Computed values

When monoclinic Br<sub>6</sub>CeTe<sub>4</sub> (C2/m, #12) is calculated with r2SCAN+rVV10 shifted to the HSE06 gap, the calculated onset above band gap is 0.06 eV, the onset of direct absorption at 10 per μm is 1.44 eV, the direct absorption at 589 nm is 21 per μm and the efficiency of an ideal solar cell 0.5 μm thick by direct absorption is 31.0 %.
We ran r2SCAN shifted to the HSE06 gap on monoclinic KNiS<sub>3</sub>Ti (P2<sub>1</sub>/m, #11) and found that its calculated onset above band gap is 0.09 eV, its onset of direct absorption at 10 per μm is 1.40 eV, its direct absorption at 589 nm is 19 per μm and its efficiency of an ideal solar cell 0.5 μm thick by direct absorption is 29.6 %.